Calculated properties

compound; space group; case; functional; remark; result
CsFeO2; Fd-3m; -; r2SCAN+U; -; "average QTAIM atomic volume of Cs 33.5 Å3; average QTAIM atomic volume of Fe 9.3 Å3; average QTAIM atomic volume of O 17.5 Å3"
Ca1 O4 Zn3; No. 8; O_i; r2SCAN with HSE06 band edges; further charges may be stable; "unpaired electron number in the q = +1 state 1; unpaired electron number in the q = 0 state 0.00; unpaired electron number in the q = -2 state 0.00"
Al4 Ir1 La2 Pt3; No. 115; -; r2SCAN meta-GGA; -; "electron–phonon coupling constant λ 0.67; partial λ of the lowest three phonon branches relative to λ_tot 31 %; superconducting transition temperature 2.7 K; superconducting Tc from anisotropic theory 3.0 K; McMillan superconducting critical temperature 3.0 K; Allen–Dynes T_c 3.1 K"
Sc2Pt9Bi; P4/mmm; -; r2SCAN meta-GGA; -; volume per atom 16.4 Å³/atom
hexagonal lanthanum sesquioxide; -; V_La-Ge_La; r2SCAN meta-GGA; "the host may rearrange around Ge_La–v_La(+1); Ge_La–v_La can rearrange into a lower defect; the host may rearrange around v_La(0)"; binding energy E_b for (Ge_La–V_La) (q = +1) formed from Ge_La (q = +1) + V_La (q = 0) (positive means attraction) 0.60 eV
Ba1 In1 Pt2 Sn1; No. 11; -; r2SCAN meta-GGA; -; elastic stiffness constant C46 -9.5 GPa
As1 Li1 Mn1 O5; No. 2; -; r2SCAN+U; -; "RMS atomic displacement (As, a axis, 298 K) 0.060 Å; rms vibrational amplitude of As in the b direction at 298 K 0.059 Å; r.m.s. amplitude of thermal vibration of As along the c-axis at T = 298 K 0.062 Å; RMS atomic displacement (O, a axis, 298 K) 0.077 Å; rms vibrational amplitude of O in the b direction at 298 K 0.082 Å; r.m.s. amplitude of thermal vibration of O along the c-axis at T = 298 K 0.082 Å"
glassy Ge35Sb14Se51; -; -; r2SCAN with HSE06's shift; "a learned potential made the glass; this method failed a lab check: Tauc gap, between like materials"; theoretical optical gap E_opt from Tauc extrapolation 0.926 eV